Simulation summary

r²SCAN + spin-orbit coupling predicts that holes in Cu2HfSeS2 [C2/m] (remark: The undoped crystal's own electrons and holes change the coefficient by 10 μV/K or more up to 10¹⁹ per cm³ at 900 K, and the second set's often at heavier doping and lower temperature too. Those values hang on the gap, and on giving electrons and holes the same relaxation time. r2SCAN usually makes a gap too narrow) has a thermopower S with 1e+18 carriers/cm³ at 600 K of 649 μV K⁻¹, a thermopower S with 1e+19 carriers/cm³ at 600 K of 453 μV K⁻¹, a thermopower S with 1e+20 carriers/cm³ at 600 K of 271 μV K⁻¹ and a thermopower S with 1e+21 carriers/cm³ at 600 K of 135 μV K⁻¹. r²SCAN + spin-orbit coupling predicts that hole transport in MoNiP8 [P-31c] (remark: The undoped crystal's own electrons and holes change the coefficient by 10 μV/K or more up to 10²¹ per cm³ at 300 K, up to 10²¹ at 600 K and up to 10²¹ at 900 K, and the second set's often at heavier doping and lower temperature too. Those values hang on the overlap, and on giving electrons and holes the same relaxation time. r2SCAN can close a real gap. HSE06 gives these bands no gap) has a thermopower S with 1e+18 carriers/cm³ at 600 K of 9 μV K⁻¹, a thermopower S with 1e+19 carriers/cm³ at 600 K of 10 μV K⁻¹, a thermopower S with 1e+20 carriers/cm³ at 600 K of 16 μV K⁻¹ and a thermopower S with 1e+21 carriers/cm³ at 600 K of 58 μV K⁻¹. r²SCAN + spin-orbit coupling predicts that hole transport in potassium iodide [Fm-3m] has a thermopower S with 1e+18 carriers/cm³ at 600 K of 709 μV K⁻¹, a thermopower S with 1e+19 carriers/cm³ at 600 K of 511 μV K⁻¹, a thermopower S with 1e+20 carriers/cm³ at 600 K of 315 μV K⁻¹ and a thermopower S with 1e+21 carriers/cm³ at 600 K of 140 μV K⁻¹. r²SCAN + spin-orbit coupling predicts that hole transport in Nb2Be17 [R-3m] (remark: The undoped crystal's own electrons and holes change the coefficient by 10 μV/K or more up to 10²¹ per cm³ at 300 K, up to 10²¹ at 600 K and up to 10²¹ at 900 K, and the second set's often at heavier doping and lower temperature too. Those values hang on the overlap, and on giving electrons and holes the same relaxation time) has a thermopower S with 1e+18 carriers/cm³ at 600 K of 8 μV K⁻¹, a thermopower S with 1e+19 carriers/cm³ at 600 K of 8 μV K⁻¹, a thermopower S with 1e+20 carriers/cm³ at 600 K of 8 μV K⁻¹ and a thermopower S with 1e+21 carriers/cm³ at 600 K of 3 μV K⁻¹. HSE06 + spin-orbit coupling gives hole transport in ordered Hg0.5Cd0.5Se [Cm] a thermopower S with 1e+18 carriers/cm³ at 600 K of 562 μV K⁻¹, a thermopower S with 1e+19 carriers/cm³ at 600 K of 392 μV K⁻¹, a thermopower S with 1e+20 carriers/cm³ at 600 K of 207 μV K⁻¹ and a thermopower S with 1e+21 carriers/cm³ at 600 K of 82 μV K⁻¹. HSE06 + spin-orbit coupling gives electrons in KZn(BH4)Cl2 [P21/m] a thermopower S with 1e+18 carriers/cm³ at 600 K of -514 μV K⁻¹, a thermopower S with 1e+19 carriers/cm³ at 600 K of -318 μV K⁻¹, a thermopower S with 1e+20 carriers/cm³ at 600 K of -140 μV K⁻¹ and a thermopower S with 1e+21 carriers/cm³ at 600 K of -44 μV K⁻¹. r²SCAN + spin-orbit coupling predicts that mobile electrons in magnesium hydrogen selenite [P2_1/c] has a thermopower S with 1e+18 carriers/cm³ at 600 K of -681 μV K⁻¹, a thermopower S with 1e+19 carriers/cm³ at 600 K of -483 μV K⁻¹, a thermopower S with 1e+20 carriers/cm³ at 600 K of -289 μV K⁻¹ and a thermopower S with 1e+21 carriers/cm³ at 600 K of -121 μV K⁻¹. HSE06 + spin-orbit coupling gives mobile electrons in Bi3O3S [R-3] a thermopower S with 1e+18 carriers/cm³ at 600 K of -1 μV K⁻¹, a thermopower S with 1e+19 carriers/cm³ at 600 K of -2 μV K⁻¹, a thermopower S with 1e+20 carriers/cm³ at 600 K of -4 μV K⁻¹ and a thermopower S with 1e+21 carriers/cm³ at 600 K of -18 μV K⁻¹. r²SCAN + spin-orbit coupling gives hole transport in C10H16Li4N2O10 [P-1] (remark: The holes are so heavy that they may hop rather than move in bands, which the calculation assumes) a thermopower S with 1e+18 carriers/cm³ at 600 K of 788 μV K⁻¹, a thermopower S with 1e+19 carriers/cm³ at 600 K of 589 μV K⁻¹, a thermopower S with 1e+20 carriers/cm³ at 600 K of 390 μV K⁻¹ and a thermopower S with 1e+21 carriers/cm³ at 600 K of 190 μV K⁻¹. HSE06 + spin-orbit coupling gives mobile electrons in aluminum tantalate [C2/m] a thermopower S with 1e+18 carriers/cm³ at 600 K of -693 μV K⁻¹, a thermopower S with 1e+19 carriers/cm³ at 600 K of -495 μV K⁻¹, a thermopower S with 1e+20 carriers/cm³ at 600 K of -298 μV K⁻¹ and a thermopower S with 1e+21 carriers/cm³ at 600 K of -113 μV K⁻¹. r²SCAN + spin-orbit coupling gives electrons in Zn(IO3)2 [P21] a thermopower S with 1e+18 carriers/cm³ at 600 K of -731 μV K⁻¹, a thermopower S with 1e+19 carriers/cm³ at 600 K of -533 μV K⁻¹, a thermopower S with 1e+20 carriers/cm³ at 600 K of -335 μV K⁻¹ and a thermopower S with 1e+21 carriers/cm³ at 600 K of -138 μV K⁻¹. HSE06 + spin-orbit coupling gives hole transport in ScNbIr2Sb2 [Pmn2_1] a thermopower S with 1e+18 carriers/cm³ at 600 K of 570 μV K⁻¹, a thermopower S with 1e+19 carriers/cm³ at 600 K of 372 μV K⁻¹, a thermopower S with 1e+20 carriers/cm³ at 600 K of 179 μV K⁻¹ and a thermopower S with 1e+21 carriers/cm³ at 600 K of 51 μV K⁻¹.